DFT results

| formula | symmetry | case | method | remark | result |
|---|---|---|---|---|---|
| Sr2PdAuAl4 | Amm2 | - | r2SCAN | - | bandgap calculated with spin–orbit coupling (SOC) 0.00 eV |
| Rb2UO2Cl4·2H2O | P-1 | - | r²SCAN shifted to the HSE06 gap | - | threshold energy for direct absorption of 1 per micrometer 4.52 eV; calculated absorption onset relative to the band gap 0.25 eV; threshold energy for direct absorption of 10 per micrometer 4.69 eV; α_dir(589 nm) 0.00 per μm; ideal solar conversion efficiency of a 0.5 micron thick PV cell without phonon-assisted absorption 0.0 % |
| monoclinic TaSnS4 | C2/m | two-dimensional crystal, 3 monolayers | rVV10 | - | cleaving energy 0.41 J m⁻² |
| trigonal Mg2Al2Te2S3 | P-3m1 | - | r²SCAN+rVV10 | - | Al–S nearest-neighbor distance 2.17 Å; Mg–S nearest-neighbor distance 2.60 Å; Al–Te nearest-neighbor distance 2.62 Å |
| monoclinic Na5SnP3 | P2_1/c | - | r2SCAN | - | Sn-site Vzz -7.26 ×10²¹ V/m²; EFG asymmetry (Sn) 0.77 |
| Sc4GeBiTe2 | P2/m | - | r²SCAN+rVV10 | - | DOS at the Fermi level (SOC included) 0.33 per eV per atom |
| tetragonal RhIr2Zn5 | I4/mmm | - | r2SCAN | - | ε″ (interband, 0.5 eV) 69; ε″ (interband, 0.75 eV) 61; ε″ (interband, 1 eV) 43; ε″ (interband, 1.25 eV) 29; ε″ (interband, 1.5 eV) 21; ε″ (interband, 2 eV) 21 |
| tetragonal SrCa3S4 | P4/mmm | - | PET-OMAD-S (machine-learned potential) | without LO-TO splitting | highest optical phonon frequency at Γ 284 cm^-1 |
| orthorhombic Yb2PdGe6 | Amm2 | - | r2SCAN | - | absorption cross section per unit volume of a small sphere in water from 400 to 700 nm 16 μm²/μm³; absorption cross section per unit volume of a small sphere in water from 700 to 1350 nm 4.2 μm²/μm³ |
| triclinic V3(P2O7)2 | P-1 | - | r²SCAN+U+rVV10 | - | net spin moment 0.00 μ_B/atom |
| orthorhombic BaZnAs2 | Cmcm | - | r²SCAN+rVV10 | - | Ba-site Vzz 3.79 ×10²¹ V/m²; EFG asymmetry (Ba) 0.07; Ba NQCC (absolute value) 21.6 MHz; max. NQR freq. (Ba) 10.8 MHz; Zn-site Vzz -0.32 ×10²¹ V/m²; EFG asymmetry (Zn) 0.78 |
| cubic PuBe4H12 | Im-3 | - | r2SCAN | - | energy above hull (E_hull) 62 meV/atom; energy of cohesion 2.87 eV/atom; ρ 3.84 g/cm3; heat of formation with spin-orbit effects included -0.146 eV/atom |
| orthorhombic Bi2ZnO5 | Pbca | - | HSE06 | - | calculated VBM–CBM gap 1.40 eV |
| C15H10ClNO4S | P-1 | - | HSE06 | - | calculated Eg^dir 2.77 eV; bandgap calculated with spin–orbit coupling (SOC) 2.66 eV |
| trigonal Sn2TiS2Se4 | P-3m1 | - | MACE-MPA-0+D3(BJ) (machine-learned potential) | - | atomic volume 23.2 Å3/atom |
| a-Ca2Y2O5 on top of 4H-SiC | - | - | r2SCAN | a learned potential made the glass | dielectric layer mass density 3.92 g/cm3; optical dielectric constant of the insulator 3.49 |
| In(SeO3)(OH) | P-1 | (011) surface, ending in SeO (out of SeO2) over O, O (out of SeO2) and InO, from the bulk band edges | HSE06 | - | surface electron affinity (EA) 2.69 eV |
| tetragonal TiMo2SiN2 | P4mm | - | TM | - | E_f -0.32 eV/atom |
| cubic CdS(100)/tetragonal CdGeAs2(100) junction, lattice match 3 | - | - | r²SCAN+rVV10 | - | ideal work of separation 1.33 J m⁻²; minimum atom–atom separation across the interface 2.35 Å; interfacial dipole shift -0.20 eV |
| rhombohedral YHf3N4 | R-3m | - | PBEsol | - | average surface energy of the equilibrium crystal shape 1.591 J m⁻²; Wulff area ratio A_{hkl}/A_total for the dominant form 96 %; equilibrium crystal shape (ECS) flatness 1.01; elongation of the equilibrium crystal habit 1; ECS sphericity 0.81; formation energy ΔEf for a 5 nm crystallite -1.722 eV/atom |
| tetragonal BiAlTeCl4 | I-4 | - | Boltzmann equation in r²SCAN | - | r2SCAN Boltzmann-equation mean phonon linewidth relative to frequency at 300 K 12.32 % |
| orthorhombic lithium iron orthosilicate | Pmn2_1 | 300 K | r²SCAN+U | - | κph ∥ a 14 W/mK; lattice thermal conductivity along the b axis 7.1 W/mK; κL,c 8.7 W/mK |
| Rb2LiInP2 | Ibam | - | r²SCAN+rVV10 | - | avg. Bader charge (Rb) 0.73 e; avg. Bader charge (Li) 0.88 e; avg. Bader charge (In) 0.77 e; avg. Bader charge (P) -1.56 e |
| tetragonal Sc2CuAu3 | P4mm | - | r2SCAN | - | Sc 3d electron count per atom (filled states) 2.0; DOS-weighted average of E − EF over occupied Sc 3d states -2.55 eV; Cu 3d electron count per atom (filled states) 9.7; DOS-weighted average of E − EF over occupied Cu 3d states -2.90 eV; Au 5d electron count per atom (filled states) 9.6; DOS-weighted average of E − EF over occupied Au 5d states -5.05 eV |
| monoclinic Hg3ZnTe4 | Pm | -3.6% strain applied along the [100] axis | PET-MAD-S 1.6+D3(BJ) (machine-learned potential) | - | elastic strain energy 8.682 meV/atom; tension-positive uniaxial stress -2.315 GPa |
| corundum-type vanadium trioxide | R-3c | -1.2% isotropic strain within the (10-10) plane | PET-OMat-S (machine-learned potential) | - | lowest zone-center optical phonon frequency (negative if imaginary) 213.2 cm^-1 |
| tetragonal MnCo2Ga4 | P4/mmm | - | PBEsol+DMFT at 600 K with a fixed double counting | - | magnetic-ion contribution to the states at the poorer edge of the DMFT gap (0 if there is no gap or a wide band sets it) 0.00 % |
| V6GaP | Pm-3 | - | r2SCAN | metallic, and in good metals electrons carry most of the heat | ratio of bulk modulus to shear modulus 2.19; vl 6.98 km s⁻¹; transverse acoustic velocity 3.72 km s⁻¹; average acoustic velocity 4.15 km s⁻¹; θ_Debye 529 K; κL,min 1.5 W/mK |
| monoclinic Ag2HgSiTeS3 | Cm | - | r²SCAN+rVV10 and r²SCAN | signs depend on the cell's orientation | d31 2.9 pC/N; d32 0.6 pC/N; d33 -1.2 pC/N; d35 0.9 pC/N |
| G-phase Ta6Co16Si7 | - | - | r2SCAN | without LO-TO splitting | highest optical phonon frequency at Γ 492 cm^-1 |
| GaB4P4Sb | Imm2 | - | HSE06 | - | lowest zone-center optical phonon frequency (negative if imaginary) 103.2 cm^-1 |
| rhombohedral Ni5Pt3 (10-11) surface | R-3m | - | RPBE | - | DFT (RPBE) adsorption energy for H* -0.44 eV; ΔE_OH* (RPBE) 0.11 eV; RPBE adsorption energy of H relative to that of OH -0.55 eV |